Simulation summary

formula & space group & system & theory & result \\
\hline
Ba$_2$SrS$_3$ & P$\bar{3}$m1, no. 164 & calculated at 300 K & r2SCAN+rVV10 & lattice thermal conductivity along the a axis 4.9 W/m·K; lattice thermal conductivity along [010] 4.9 W/m·K; lattice thermal conductivity along the c axis 5.3 W/m·K \\
BiIn2SbTe4 & P2/m & at 300 K & r2SCAN+rVV10 & κ$_{ph}$ 1.4 W/m·K; isotopically pure lattice thermal conductivity 1.4 W/m·K; lattice thermal conductivity at a grain size of 100 nm 1.2 W/m·K; phonon thermal diffusivity D$_{ph}$ 1.1 mm²/s; heat capacity at constant volume (C$_v$) 1.28 MJ/(m³ K); mode-heat-capacity-weighted average anharmonic linewidth as a percentage of frequency 3.7 \\
ZnAlPS & R3m, no. 160 & calculated at 600 K & r2SCAN meta-GGA & κ$_{ph}$ 9.6 W/m·K; isotopically pure lattice thermal conductivity 9.7 W/m·K; lattice thermal conductivity at a grain size of 100 nm 5.4 W/m·K; phonon thermal diffusivity D$_{ph}$ 4.8 mm²/s; heat capacity at constant volume (C$_v$) 1.99 MJ/(m³ K); mode-heat-capacity-weighted average anharmonic linewidth as a percentage of frequency 2.0 \\
La$_4$Al$_2$O$_9$ & P2$_1$/c, no. 14 & calculated at 300 K & r2SCAN meta-GGA & lattice thermal conductivity along the a axis 2.4 W/m·K; lattice thermal conductivity along [010] 2.0 W/m·K; lattice thermal conductivity along the c axis 2.0 W/m·K \\
Na$_4$Al$_3$Ge$_3$O$_{12}$Br & P$\bar{4}$3n, no. 218 & calculated at 300 K & r2SCAN meta-GGA & κ$_{ph}$ 3.8 W/m·K; isotopically pure lattice thermal conductivity 3.8 W/m·K; lattice thermal conductivity at a grain size of 100 nm 2.2 W/m·K; phonon thermal diffusivity D$_{ph}$ 2.0 mm²/s; heat capacity at constant volume (C$_v$) 1.86 MJ/(m³ K); mode-heat-capacity-weighted average anharmonic linewidth as a percentage of frequency 2.4 \\
Cu$_2$FeSiS$_4$ & I$\bar{4}$2m, no. 121 & calculated at 300 K & r2SCAN meta-GGA & lattice thermal conductivity along the a axis 7.7 W/m·K; lattice thermal conductivity along [010] 7.7 W/m·K; lattice thermal conductivity along the c axis 7.1 W/m·K \\
rocksalt lead polonide & - & calculated at 300 K & r2SCAN+rVV10 & κ$_{ph}$ 1.8 W/m·K; isotopically pure lattice thermal conductivity 1.8 W/m·K; lattice thermal conductivity at a grain size of 100 nm 1.6 W/m·K; phonon thermal diffusivity D$_{ph}$ 1.6 mm²/s; heat capacity at constant volume (C$_v$) 1.14 MJ/(m³ K); mode-heat-capacity-weighted average anharmonic linewidth as a percentage of frequency 6.5 \\
AgCuIn$_2$Sn$_2$S$_8$ & Imm2, no. 44 & calculated at 300 K & r2SCAN meta-GGA & κ$_{ph}$ 1.4 W/m·K; isotopically pure lattice thermal conductivity 1.4 W/m·K; lattice thermal conductivity at a grain size of 100 nm 1.0 W/m·K; phonon thermal diffusivity D$_{ph}$ 0.79 mm²/s; heat capacity at constant volume (C$_v$) 1.75 MJ/(m³ K); mode-heat-capacity-weighted average anharmonic linewidth as a percentage of frequency 5.1 \\
CdPtF6 & R-3 & at 300 K & r2SCAN meta-GGA & κ$_{ph}$ 2.9 W/m·K; isotopically pure lattice thermal conductivity 2.9 W/m·K; lattice thermal conductivity at a grain size of 100 nm 2.3 W/m·K; phonon thermal diffusivity D$_{ph}$ 1.2 mm²/s; heat capacity at constant volume (C$_v$) 2.49 MJ/(m³ K); mode-heat-capacity-weighted average anharmonic linewidth as a percentage of frequency 4.8 \\
CuCr$_3$O$_8$ & C2/m, no. 12 & calculated at 600 K & r2SCAN+U & lattice thermal conductivity along the a axis 2.1 W/m·K; lattice thermal conductivity along [010] 2.6 W/m·K; lattice thermal conductivity along the c axis 1.3 W/m·K \\
Sr$_3$Te$_2$S & P$\bar{3}$m1, no. 164 & calculated at 300 K & r2SCAN+rVV10 & lattice thermal conductivity along the a axis 3.8 W/m·K; lattice thermal conductivity along [010] 3.8 W/m·K; lattice thermal conductivity along the c axis 4.5 W/m·K \\
CaY2Se4 & Imma & at 300 K & r2SCAN+rVV10 & κ$_{ph}$ 4.6 W/m·K; isotopically pure lattice thermal conductivity 4.7 W/m·K; lattice thermal conductivity at a grain size of 100 nm 2.9 W/m·K; phonon thermal diffusivity D$_{ph}$ 3.3 mm²/s; heat capacity at constant volume (C$_v$) 1.42 MJ/(m³ K); mode-heat-capacity-weighted average anharmonic linewidth as a percentage of frequency 0.93 \\
La2 S6 Sc1 V1 & P2$_1$/c, monoclinic & evaluated at temperature T = 600 K & r2SCAN meta-GGA & κ$_{ph}$ 1.4 W/m·K; isotopically pure lattice thermal conductivity 1.4 W/m·K; lattice thermal conductivity at a grain size of 100 nm 1.2 W/m·K; phonon thermal diffusivity D$_{ph}$ 0.78 mm²/s; heat capacity at constant volume (C$_v$) 1.85 MJ/(m³ K); mode-heat-capacity-weighted average anharmonic linewidth as a percentage of frequency 4.5 \\
MnHfO3 & R-3 & at 600 K & r2SCAN+U & lattice thermal conductivity along the a axis 3.4 W/m·K; lattice thermal conductivity along [010] 3.4 W/m·K; lattice thermal conductivity along the c axis 2.8 W/m·K \\
MnScO3 & P21/c & at 300 K & r2SCAN+U & lattice thermal conductivity along the a axis 3.0 W/m·K; lattice thermal conductivity along [010] 3.0 W/m·K; lattice thermal conductivity along the c axis 2.8 W/m·K \\
HoCrTeO$_6$ & P$\bar{3}$1c, no. 163 & calculated at 600 K & r2SCAN+U & κ$_{ph}$ 5.8 W/m·K; isotopically pure lattice thermal conductivity 5.8 W/m·K; lattice thermal conductivity at a grain size of 100 nm 4.3 W/m·K; phonon thermal diffusivity D$_{ph}$ 1.8 mm²/s; heat capacity at constant volume (C$_v$) 3.12 MJ/(m³ K); mode-heat-capacity-weighted average anharmonic linewidth as a percentage of frequency 1.7 \\
SrYAgSe$_3$ & P2$_1$/m, no. 11 & calculated at 600 K & r2SCAN+rVV10 & lattice thermal conductivity along the a axis 0.72 W/m·K; lattice thermal conductivity along [010] 1.1 W/m·K; lattice thermal conductivity along the c axis 0.63 W/m·K \\
LaYGa2O6 & Pmc21 & at 600 K & r2SCAN meta-GGA & lattice thermal conductivity along the a axis 2.7 W/m·K; lattice thermal conductivity along [010] 2.9 W/m·K; lattice thermal conductivity along the c axis 2.7 W/m·K \\
Ag6SiO4(SO4) & I41/amd & at 300 K & r2SCAN meta-GGA & κ$_{ph}$ 1.3 W/m·K; isotopically pure lattice thermal conductivity 1.3 W/m·K; lattice thermal conductivity at a grain size of 100 nm 1.1 W/m·K; phonon thermal diffusivity D$_{ph}$ 0.55 mm²/s; heat capacity at constant volume (C$_v$) 2.34 MJ/(m³ K) \\
molybdenum sulfide selenide & P$\bar{6}$m2, no. 187 & calculated at 300 K & r2SCAN+rVV10 & κ$_{ph}$ 47 W/m·K; isotopically pure lattice thermal conductivity 54 W/m·K; lattice thermal conductivity at a grain size of 100 nm 20 W/m·K; phonon thermal diffusivity D$_{ph}$ 25 mm²/s; heat capacity at constant volume (C$_v$) 1.89 MJ/(m³ K); mode-heat-capacity-weighted average anharmonic linewidth as a percentage of frequency 0.25 \\
PtSn$_3$S$_8$ & R$\bar{3}$m, no. 166 & calculated at 600 K & r2SCAN+rVV10 & lattice thermal conductivity along the a axis 9.2 W/m·K; lattice thermal conductivity along [010] 9.2 W/m·K; lattice thermal conductivity along the c axis 1.1 W/m·K \\
pseudowollastonite-type SrGeO3 & C2/c & at 300 K & r2SCAN meta-GGA & κ$_{ph}$ 2.2 W/m·K; isotopically pure lattice thermal conductivity 2.2 W/m·K; lattice thermal conductivity at a grain size of 100 nm 1.7 W/m·K; phonon thermal diffusivity D$_{ph}$ 1.1 mm²/s; heat capacity at constant volume (C$_v$) 2.01 MJ/(m³ K); mode-heat-capacity-weighted average anharmonic linewidth as a percentage of frequency 3.9 \\
CdAlIO$_6$ & P$\bar{3}$1c, no. 163 & calculated at 300 K & r2SCAN meta-GGA & lattice thermal conductivity along the a axis 9.7 W/m·K; lattice thermal conductivity along [010] 9.7 W/m·K; lattice thermal conductivity along the c axis 5.3 W/m·K \\
Na$_2$Dy$_2$B$_2$TeO$_{10}$ & P2$_1$/c, no. 14 & calculated at 600 K & r2SCAN meta-GGA & κ$_{ph}$ 1.8 W/m·K; isotopically pure lattice thermal conductivity 1.9 W/m·K; lattice thermal conductivity at a grain size of 100 nm 1.6 W/m·K; phonon thermal diffusivity D$_{ph}$ 0.60 mm²/s; heat capacity at constant volume (C$_v$) 3.04 MJ/(m³ K); mode-heat-capacity-weighted average anharmonic linewidth as a percentage of frequency 5.4 \\
monoclinic titanium monoxide & C2/m, no. 12 & calculated at 600 K & r2SCAN+U & lattice thermal conductivity along the a axis 10 W/m·K; lattice thermal conductivity along [010] 10 W/m·K; lattice thermal conductivity along the c axis 8.7 W/m·K \\
PbPdF$_4$ & I4/mcm, no. 140 & calculated at 300 K & r2SCAN meta-GGA & κ$_{ph}$ 1.9 W/m·K; isotopically pure lattice thermal conductivity 1.9 W/m·K; lattice thermal conductivity at a grain size of 100 nm 1.6 W/m·K; phonon thermal diffusivity D$_{ph}$ 0.81 mm²/s; heat capacity at constant volume (C$_v$) 2.36 MJ/(m³ K); mode-heat-capacity-weighted average anharmonic linewidth as a percentage of frequency 5.8 \\
Ba$_3$AlN$_3$ & P6$_3$/m, no. 176 & calculated at 600 K & r2SCAN meta-GGA & lattice thermal conductivity along the a axis 1.1 W/m·K; lattice thermal conductivity along [010] 1.1 W/m·K; lattice thermal conductivity along the c axis 1.8 W/m·K \\
LiMg$_2$ReN$_4$ & Pmn2$_1$, no. 31 & calculated at 600 K & r2SCAN meta-GGA & lattice thermal conductivity along the a axis 6.3 W/m·K; lattice thermal conductivity along [010] 6.9 W/m·K; lattice thermal conductivity along the c axis 8.3 W/m·K \\
Ba3Ca2Si2N6 & C2/c & at 600 K & r2SCAN meta-GGA & lattice thermal conductivity along the a axis 1.6 W/m·K; lattice thermal conductivity along [010] 1.4 W/m·K; lattice thermal conductivity along the c axis 1.5 W/m·K \\
Ba$_3$HfSn$_2$O$_9$ & P$\bar{3}$m1, no. 164 & calculated at 300 K & r2SCAN meta-GGA & κ$_{ph}$ 7.2 W/m·K; isotopically pure lattice thermal conductivity 7.3 W/m·K; lattice thermal conductivity at a grain size of 100 nm 4.9 W/m·K; phonon thermal diffusivity D$_{ph}$ 3.0 mm²/s; heat capacity at constant volume (C$_v$) 2.40 MJ/(m³ K); mode-heat-capacity-weighted average anharmonic linewidth as a percentage of frequency 1.9 \\
LiCaAlN$_2$ & P2$_1$/c, no. 14 & calculated at 600 K & r2SCAN meta-GGA & lattice thermal conductivity along the a axis 4.4 W/m·K; lattice thermal conductivity along [010] 5.0 W/m·K; lattice thermal conductivity along the c axis 5.1 W/m·K \\
Ag3BiCd2O6 & C2/m & at 300 K & r2SCAN meta-GGA & κ$_{ph}$ 5.2 W/m·K; isotopically pure lattice thermal conductivity 5.2 W/m·K; lattice thermal conductivity at a grain size of 100 nm 3.0 W/m·K; phonon thermal diffusivity D$_{ph}$ 2.3 mm²/s; heat capacity at constant volume (C$_v$) 2.23 MJ/(m³ K); mode-heat-capacity-weighted average anharmonic linewidth as a percentage of frequency 3.0 \\